Calculated properties

Within r2SCAN+rVV10, AlB2N3 (space group #8) (at 1.5 GPa) is found to have a largest Al–ligand distance in the first coordination shell of 1.962 Å and a relative volume variation of -1.706 %.